formula, symmetry, system, functional, remark, result
sibirskite (CaBO₃H), -, electron transport, r2SCAN+SOC, -, Seebeck coefficient at 300 K (doping 1e+18 per cm³) -411 μV/K; Seebeck coefficient at 300 K (doping 1e+19 per cm³) -220 μV/K; Seebeck coefficient at 300 K (doping 1e+20 per cm³) -71 μV/K
defect chalcopyrite zinc aluminum telluride, -, substitutional vanadium on the Zn site, r2SCAN+rVV10 with HSE06 band edges, further charges may be stable, unpaired electrons (charge +1) 2; unpaired electrons (charge 0) 3; unpaired electrons (charge -1) 4
tetragonal SnGa₂Te, #122, -, r2SCAN+SOC, "The undoped crystal's own electrons and holes change the coefficient by 10 μV/K or more up to 10¹⁹ per cm³ at 600 K and up to 10¹⁹ at 900 K, and the second set's often at heavier doping and lower temperature too. Those values, of which some even have their sign reversed, hang on the gap, and on giving electrons and holes the same relaxation time. r2SCAN usually makes a gap too narrow. HSE06 gives these bands a gap of 0.56 eV", "undoped conductivity over relaxation time (a, 300 K) 0.014 ×10¹⁸ per Ω m s; undoped conductivity over relaxation time (a, 600 K) 0.24 ×10¹⁸ per Ω m s; undoped conductivity over relaxation time (a, 900 K) 0.86 ×10¹⁸ per Ω m s; undoped conductivity over relaxation time (c, 300 K) 0.015 ×10¹⁸ per Ω m s; undoped conductivity over relaxation time (c, 600 K) 0.26 ×10¹⁸ per Ω m s; undoped conductivity over relaxation time (c, 900 K) 0.93 ×10¹⁸ per Ω m s"
rhombohedral GaInZn₃O₆, #160, Mg_{Ga} center, r2SCAN with HSE06 band edges, further charges may be stable, transition level above valence band (0/-1) 0.51 eV; transition level below conduction band (0/-1) 2.28 eV
trigonal VTa₂Ba₃O₉, #164, evaluated at temperature T = 600 K, r2SCAN+U, -, lattice thermal conductivity 3.7 W/(m K); isotopically pure lattice thermal conductivity 3.7 W/(m K); lattice thermal conductivity in 100 nm grains 2.9 W/(m K); lattice thermal diffusivity 1.3 mm²/s; isochoric heat capacity 2.84 MJ/(m³ K); heat capacity weighted anharmonic linewidth percent of frequency 3.1
SmCdGa, P-62m, -, r2SCAN+SOC, "The undoped crystal's own electrons and holes change the coefficient by 10 μV/K or more up to 10²⁰ per cm³ at 300 K, up to 10²¹ at 600 K and up to 10²¹ at 900 K, and the second set's often at heavier doping and lower temperature too. Those values, of which some even have their sign reversed, hang on the overlap, and on giving electrons and holes the same relaxation time. r2SCAN can close a real gap. In the DFT code and without spin-orbit coupling, HSE06 gives these bands no gap", "undoped conductivity over relaxation time (a, 300 K) 23 ×10¹⁸ per Ω m s; undoped conductivity over relaxation time (a, 600 K) 24 ×10¹⁸ per Ω m s; undoped conductivity over relaxation time (a, 900 K) 27 ×10¹⁸ per Ω m s; undoped conductivity over relaxation time (c, 300 K) 93 ×10¹⁸ per Ω m s; undoped conductivity over relaxation time (c, 600 K) 91 ×10¹⁸ per Ω m s; undoped conductivity over relaxation time (c, 900 K) 94 ×10¹⁸ per Ω m s"
orthorhombic Hf₄BC₂, #63, -, r2SCAN, -, "electrons per atom (filled shells, Hf 5d) 2.9; band centre from the Fermi level (filled shells, Hf 5d) -2.83 eV; electrons per atom (filled shells, B 2p) 2.7; band centre from the Fermi level (filled shells, B 2p) -2.18 eV; electrons per atom (filled shells, C 2p) 3.3; band centre from the Fermi level (filled shells, C 2p) -3.31 eV"
tetragonal Ru₅NbSi₄, #123, -, r2SCAN, -, colour CIELAB (L*) 72; colour CIELAB (a*) -2; colour CIELAB (b*) -1; colour CIELAB (C*) 2
cubic lanthanum monoxide (LaO), #217, -, r2SCAN+rVV10, -, field gradient Vzz (La) -37.7 ×10²¹ V/m²; field gradient's asymmetry (La) 0.00; quadrupole coupling size (La) 188 MHz; highest NQR line (La) 40.2 MHz; field gradient Vzz (O) -2.04 ×10²¹ V/m²; field gradient's asymmetry (O) 0.00
monoclinic Cd₅B₃O₉F, #8, -, r2SCAN, -, elastic constant (C11) 177 GPa; elastic constant (C12) 79.9 GPa; elastic constant (C13) 103 GPa; elastic constant (C22) 148 GPa; elastic constant (C23) 84.7 GPa; elastic constant (C33) 162 GPa
hexagonal Ru₂Zr, #194, ISPIN = 1, r2SCAN, -, density 9.93 g/cm³; cohesive energy 6.49 eV/atom; states at Fermi level 0.953 per eV per atom
In3S4, C2/m, -, r2SCAN, -, formation energy -0.70 eV/atom
trigonal TiAu₂F₆, #162, -, PBEsol, doubtful, hole mass (harmonic mean over directions) 2.542 m_e
tetragonal Bi₃InRh₄Sr₂, #115, -, r2SCAN, -, field gradient Vzz (Sr) -0.83 ×10²¹ V/m²; field gradient's asymmetry (Sr) 0.62; quadrupole coupling size (Sr) 6.14 MHz; highest NQR line (Sr) 0.990 MHz; field gradient Vzz (In) -4.07 ×10²¹ V/m²; field gradient's asymmetry (In) 0.00
Rb5O2Br, Cmcm, -, r2SCAN+rVV10, -, nearest neighbours (Rb–O) 2.61 Å; nearest neighbours (Rb–Br) 3.44 Å
orthorhombic C₈H₈O₄W, #41, -, r2SCAN+rVV10, -, hole mass (along a) 5.0 m_e; hole mass (along b) 7.6 m_e; hole mass (along c) 40 m_e
tetragonal Ni₂ScSi₃, #139, -, PBEsol, -, magnetic moment 0.00 μB/atom
stannite Cu2ZnGeSe4, I-42m, "Sn substituting for Cu, 1 in 8", PBEsol, -, theoretical gap between filled and empty levels 0.000 eV
orthorhombic AlMgB₄, #55, -, r2SCAN, -, daylight through a 10 nm film 44 %; width of hyperbolic range 0.16 eV; mean interband ε2 from 800 to 2500 nm 11
monoclinic Ga₃AgY₂, #8, -, r2SCAN, -, states at the Fermi level 0.44 per eV per atom
monoclinic FeMnSi₂O₆, #15, "(001) face, O termination above O and O", r2SCAN+U, -, theoretical gap at face 2.52 eV
monoclinic Zn₃AsBr₃, #6, -, r2SCAN+SOC, -, valence spin splitting 0.00 meV; valence spin splitting coefficient α 0.14 eV Å; conduction spin splitting 0.00 meV; conduction spin splitting coefficient α 0.06 eV Å
trigonal SnCsSb, #156, -, optB86b-vdW, -, volume 40.9 Å³/atom
YSc5Ga3, P63/mcm, -, r2SCAN, -, field gradient Vzz (Y) 0.70 ×10²¹ V/m²; field gradient's asymmetry (Y) 0.00; field gradient Vzz (Ga) 3.05 ×10²¹ V/m²; field gradient's asymmetry (Ga) 0.87; quadrupole coupling size (Ga) 12.6 MHz; highest NQR line (Ga) 7.06 MHz
orthorhombic CdMg₂Se₂Te, #36, uniaxial [100] strain of -2%, PBEsol, without LO-TO splitting, highest zone-center phonon 287 cm-1
tetragonal Cu₂USi₂, #139, -, r2SCAN, -, interband ε2 (0.5 eV) 55; interband ε2 (0.75 eV) 43; interband ε2 (1 eV) 38; interband ε2 (1.25 eV) 24; interband ε2 (1.5 eV) 18; interband ε2 (2 eV) 21
trigonal In₄Sc₂O₉, #165, "Mg_{Sc} center, growth conditions giving the lowest defect formation energy", r2SCAN with HSE06 band edges, further charges may be stable, formation energy with Fermi level at valence band top (charge +1) 2.39 eV; formation energy with Fermi level at valence band top (charge 0) 1.73 eV; formation energy with Fermi level at valence band top (charge -1) 2.62 eV
CaLa2Bi2, P4/mbm, (201) surface, r2SCAN, -, surface energy 0.75 J/m2
rhombohedral AgPd₂Ba, #166, -, r2SCAN, -, states at the Fermi level per eV per atom of its element (Ba 5d) 0.29; states at the Fermi level per eV per atom of its element (Pd 4d) 0.17; states at the Fermi level per eV per atom of its element (Ag 4d) 0.048
Y2Te3, R-3m, -, r2SCAN+rVV10, -, energy above hull 74 meV/atom; cohesive energy 4.85 eV/atom; density 5.39 g/cm³; formation energy with spin-orbit coupling -1.602 eV/atom
ScIn3S6, P-31c, -, "a learned potential, quasi-harmonic to first order, on a structure that the potential relaxed and DFT didn't", -, thermal expansion along c at 300 K by a learned potential 1.8 10⁻⁶/K
Ag4Al7, C2/m, -, r2SCAN, -, permittivity at 633 nm (ε1) -30; permittivity at 633 nm (ε2) 30